KIn2Sn2 [I4/mmm] was studied in r²SCAN, where its shear modulus equals 10 GPa and its Young's modulus equals 27 GPa.

TlSeO3F [P-1] was studied in r2SCAN+rVV10, where its shear modulus equals 9 GPa and its Young's modulus equals 25 GPa.

Ho6BiSbO6 [Cm] was studied in r²SCAN, where its shear modulus equals 50 GPa and its Young's modulus equals 131 GPa.

Eu2(CN2)Cl2 [C2/m] was studied in r²SCAN, where its shear modulus equals 19 GPa and its Young's modulus equals 51 GPa.